Simulation summary

Calculations on tetragonal Mg2PbSiSb4 in I-4 with DFT-r2SCAN yield a softest optical mode frequency at q = 0 (negative if unstable) of 42.66 cm⁻¹.
Calculations on tetragonal La2Pd2Sn in P4/mbm (using the U2Pd2Sn cell parameters) with MS-PBEl yield a D(E) averaged from about 0.2 eV below to about 0.2 eV above E_F of 0.584 states/eV per atom.
Calculations on trigonal Ge2As2Se5 in P-3m1 with r2SCAN + spin-orbit coupling (remark: The undoped crystal's own electrons and holes change the coefficient by 10 μV/K or more up to 10¹⁹ per cm³ at 600 K and up to 10¹⁹ at 900 K, and the second set's often at heavier doping and lower temperature too. Those values hang on the gap, and on giving electrons and holes the same relaxation time. r2SCAN usually makes a gap too narrow. HSE06 gives these bands a gap of 0.70 eV) yield an undoped Seebeck coefficient at 300 K of -80 μV/K.
With DFT-PBEsol, we obtain for the orthorhombic Sc6Ta5Re3N16 (3 0 2) surface in Amm2 a surface energy per unit area of 2.58 J/m^2.
Calculations on tetragonal YCoGe in P4/nmm with DFT-r2SCAN yield an Y 4d contribution to N(E_F) in states per eV per Y atom of 0.34, a Co 3d contribution to N(E_F) in states per eV per Co atom of 0.37, a Ge 4s contribution to N(E_F) in states per eV per Ge atom of 0.004 and a Ge 4p contribution to N(E_F) in states per eV per Ge atom of 0.18.
With r2SCAN+U, we obtain for FeW3(PO4)6 in P1 a V_zz(Fe) of -0.79 ×10²¹ V/m² and a Fe-site field-gradient asymmetry parameter of 0.98.
With r2SCAN0, we obtain for trigonal Cd3HgSeTe3 in P3m1 a calculated min. direct gap of 1.654 eV.
Calculations on ScPtGe in Pnma with r2SCAN+rVV10 yield a volume per atom of 17.2 Å3/atom.
Calculations on monoclinic Cu5Te2Se2 in C2/m with DFT-r2SCAN yield a wavelength of the reflectance dip of 550 nm and a reflectance at the dip minimum of 18 %.
With DFT-r2SCAN, we obtain for cubic CoIrGa2 in Fm-3m a ΔH_f of -0.34 eV atom⁻¹.
With DFT-r2SCAN, we obtain for hexagonal CaNi2Si in P6_3/mmc (remark: without LO-TO splitting) a highest Γ-point phonon frequency of 389 cm⁻¹.
Calculations on monoclinic SrZnGe2 in P2_1/m with r2SCAN+rVV10 yield a volume per atom of 21.6 Å3/atom.
With HSE06+D3, we obtain for an atomically thin sheet of rhombohedral CdBr2 in R-3m (number of layers: 3) a cleavage energy E_cl of 0.15 J/m^2.
Calculations on monoclinic GaTi2Te4 in C2/m with r2SCAN+rVV10 yield a slope of ln(magnetic moment) vs. ln(volume) of -1.14 and a bulk modulus (K) of 30.6 GPa.
Calculations on orthorhombic Ba2Mg5Ga3 in Ibam with DFT-r2SCAN yield a V_zz(Ba) of 3.37 ×10²¹ V/m², a Ba-site field-gradient asymmetry parameter of 0.04, a magnitude of e²qQ/h at the Ba site of 19.2 MHz and a position of the highest-frequency peak in the barium NQR spectrum of 9.61 MHz.
With DFT-r2SCAN, we obtain for rhombohedral Sc8CSe4S3 in R-3m an unscreened free-carrier plasma energy ħω_p of 2.79 eV, a smallest principal Drude plasma energy ħω_p of 2.29 eV, a lowest-energy plasmon of 18.98 eV, a −ε′/ε″ (633 nm) of 0.18, a solar absorptance α_s (opaque) of 54 % and a visible light transmission (VLT) through a 10 nm film of 63 %.